Crystal	Symmetry	System	Theory	WF [eV]
W2MoCo3	Pmm2, orthorhombic	(1 1 0) surface plane, thickness t = 8.5 Å	DFT (r2SCAN)	4.93
Ni2AgSi	-	(110) thin film, thickness ≈ 8 Å, indices referred to the ordered cell	optB86b-vdW	4.74
Zr5Sn3Se	P63/mcm	(10-10) surface, ending in Zr over Zr and Sn	DFT (r2SCAN)	3.54
BaPt4Ge12	Im-3, cubic	(1 1 0) surface plane, terminated by 2 Ge over Pt2Ge2	DFT (r2SCAN)	4.60